Computed values

Task: estimate the r2SCAN+rVV10 result for Cs2TcOBr5 [I4mm].
Answer: energy above hull 87 meV/atom, cohesive energy 3.42 eV/atom and density 4.45 g/cm³

Task: estimate the r2SCAN result for monoclinic BaMoO4 [P21/m, no. 11].
Answer: mean Bader basin volume (Ba) 24.9 Å³, mean Bader basin volume (Mo) 10.5 Å³ and mean Bader basin volume (O) 16.9 Å³

Q: What does a learned potential give for amorphous Si0.83Ta0.09Y0.08Ox?
A: The density is 2.841 g/cm³, the number density is 65.263 atoms/nm³ and the mean coordination of the cations is 4.251.

Task: estimate the PBEsol result for hexagonal La2Y [P63/mcm, no. 193].
Answer: energy of formation 0.0 eV per atom

Task: estimate the r2SCAN result for monoclinic Er3Cu4Sn4 [C2/m, no. 12].
Answer: nearest neighbours (Cu–Sn) 2.59 Å, nearest neighbours (Cu–Cu) 2.61 Å, nearest neighbours (Er–Sn) 3.01 Å and nearest neighbours (Er–Cu) 3.03 Å

Q: What does r2SCAN+U give for cubic Sr4NiRh3O12 [Im-3m, no. 229]?
A: The energy of formation is -1.9 eV per atom.

Task: estimate the r2SCAN result for orthorhombic KNd2CuS4(001) [Cmcm, no. 63] (KCuS termination above S, from the bulk band edges) (remark: 4f levels left out).
Answer: surface electron affinity 3.6 eV

Task: estimate the PBEsol result for orthorhombic CeAl(110) [Cmcm, no. 63] (14.4 Å thick layer).
Answer: density of states within about 0.2 eV of the Fermi level 2.884 states/eV per atom, spin polarisation near the Fermi level 55.82 % and largest spin moment on one atom 0.928 μB

Q: What does r2SCAN give for rhombohedral Mn2GaCr3S8 [R-3m, no. 166]?
A: The rms displacement at 298 K (Mn, c) is 0.090 Å, the rms displacement at 298 K (Mn, perpendicular to c) is 0.089 Å, the rms displacement at 298 K (Ga, c) is 0.082 Å, the rms displacement at 298 K (Ga, perpendicular to c) is 0.098 Å, the rms displacement at 298 K (Cr, c) is 0.077 Å and the rms displacement at 298 K (Cr, perpendicular to c) is 0.076 Å.

Q: What does r2SCAN give for monoclinic Co4Ge5 [C2/m, no. 12]?
A: The net moment is 0.0 μB per atom.

Q: What does r2SCAN give for trigonal Pd3Cu2Zn [P-3m1, no. 164]?
A: The shear modulus is 59.3 GPa, the Young's modulus is 159 GPa, the Poisson ratio is 0.34, the density is 10.6 g/cm³, the hydrostatic bulk modulus is 170 GPa and the universal anisotropy index is 2.3.

Q: What does r2SCAN with the coupling to phonons give for orthorhombic V5P2N [Pbam, no. 55]?
A: The Sommerfeld coefficient γ in r2SCAN, with any correction for spin-orbit coupling is 14.13 mJ/(mol K²).

Q: What does r2SCAN give for tetragonal BaPtSn2Si [I4mm, no. 107]?
A: The field gradient Vzz (Ba) is 5.42 ×10²¹ V/m², the field gradient's asymmetry (Ba) is 0.00, the quadrupole coupling size (Ba) is 30.9 MHz, the highest NQR line (Ba) is 15.5 MHz, the field gradient Vzz (Sn) is 19.2 ×10²¹ V/m² and the field gradient's asymmetry (Sn) is 0.41.

Task: estimate the r2SCAN with HSE06 band edges result for the oxygen vacancy (V_O) in trigonal BaGe4O9 [P321, no. 150] (on the 6g position, fractional coordinates 0.25, 0.51, 0.33) (remark: further charges may be stable).
Answer: zero phonon line (electron capture at charge +1) 2.73 eV, relaxation energy (electron capture at charge +1) 1.60 eV, mean phonon energy (electron capture at charge +1) 49 meV, lower bound on the Huang Rhys factor (electron capture at charge +1) 32.7, classical barrier to nonradiative capture (electron capture at charge +1) 0.20 eV and emission peak if radiative (electron capture at charge +1) 1.13 eV

Task: estimate the PBEsol result for monoclinic YLuH2O2S2 [Pm, no. 6] (+2.4% (001) biaxial strain, out-of-plane dimension fixed).
Answer: onset of strong absorption (10 per μm) 3.525 eV, reflectance at 589 nm 18.36 %, refractive index at 589 nm 2.500, extinction coefficient at 589 nm 0.000, refractive index at 193 nm 2.119 and extinction coefficient at 193 nm 1.473

Q: What does r2SCAN with HSE06 band edges give for the aluminum vacancy (V_Al) in tetragonal Cu2InAlS4 [I-4, no. 82] (growth conditions giving the lowest defect formation energy)?
A: The formation energy with Fermi level at valence band top (charge -3) is 5.50 eV.

Task: estimate the r2SCAN+rVV10 result for triclinic C8H9ClN4O [P-1, no. 2].
Answer: mean Bader basin volume (C) 8.7 Å³, mean Bader basin volume (H) 4.5 Å³, mean Bader basin volume (O) 13.7 Å³, mean Bader basin volume (N) 15.4 Å³ and mean Bader basin volume (Cl) 32.6 Å³

Task: estimate the HSE06 result for cubic Pb3As4 [P-43m, no. 215] (remark: doubtful: it includes the strain energy of another functional's geometry).
Answer: energy of formation 0.2 eV per atom

Q: What does r2SCAN give for Y3ZrO6 [R-3]?
A: The electrons per atom (filled shells, Y 4d) is 1.2, the band centre from the valence band top (filled shells, Y 4d) is -6.48 eV, the electrons per atom (filled shells, Zr 4d) is 2.0, the band centre from the valence band top (filled shells, Zr 4d) is -5.91 eV, the electrons per atom (filled shells, O 2p) is 4.9 and the band centre from the valence band top (filled shells, O 2p) is -6.10 eV.

Task: estimate the r2SCAN result for hexagonal Hf3RhCu2Al3 [P-62m, no. 189].
Answer: plasma frequency 3.33 eV, rms Fermi velocity 3.49 ×10⁵ m/s, resistivity times mean free path 16.8 ×10⁻¹⁶ Ω m², lowest plasma frequency 2.76 eV, highest plasma frequency 4.24 eV and resistivity times mean free path along best axis 11.2 ×10⁻¹⁶ Ω m²

Q: What does r2SCAN+rVV10 give for Sn2SbO6 [P21]?
A: The theoretical least direct gap is 1.32 eV.

Task: estimate the r2SCAN+U+rVV10 result for monoclinic Ga3TiO6 [C2/m, no. 12].
Answer: energy of formation -2.4 eV per atom

Task: estimate the r2SCAN with hybrid band edges result for amorphous B2O3 on GaN (remark: a learned potential made the glass; this method failed a lab check: barrier for electrons).
Answer: electron barrier 4.689 eV

Task: estimate the HISS result for tetragonal Rb2MnI4 [I4/mmm, no. 139].
Answer: mean electron mass 0.62 electron masses

Task: estimate the optB88-vdW result for monoclinic Pb5S2I6 [C2/m, no. 12].
Answer: energy of formation -0.6 eV per atom

Q: What does r2SCAN with HSE06 band edges give for Sb on N-terminated diamond(110) (remark: this method failed its lab check)?
A: The electron barrier is 1.76 eV and the hole barrier is 3.54 eV.

Task: estimate the r2SCAN result for orthorhombic BaCu2SnSeS3 [Ama2, no. 40] (elements: metals) (remark: another defect is cheaper).
Answer: energy of the cheapest swap of two unlike atoms 1.69 eV

Task: estimate the r2SCAN result for HfTi2Zr6Ag3 [Cmmm].
Answer: energy of formation -0.1 eV per atom

Q: What does r2SCAN give for orthorhombic Y3Pt4Ga4 [Immm, no. 71]?
A: The electrons per atom (filled shells, Ga 4p) is 2.2 and the band centre from the Fermi level (filled shells, Ga 4p) is -3.41 eV.

Task: estimate the r2SCAN+rVV10 result for Ca4Bi2S [I4/mmm].
Answer: mean electron mass 0.38 electron masses

Task: estimate the r2SCAN result for orthorhombic Sr2Cu3O5 [Cmmm, no. 65].
Answer: highest phonon frequency 633 cm-1, highest longitudinal phonon frequency at gamma 633 cm-1, mean phonon frequency 280 cm-1, Debye temperature of the mean phonon frequency 537 K, widest phonon gap 0 cm-1 and zero point energy 52.0 meV/atom

Q: What does TM give for tetragonal Rb2LaReN4 [I-4, no. 82] (fixed K2LaReN4 cell) (remark: doubtful)?
A: The hole mass (harmonic mean over directions) is 2.616 m_e.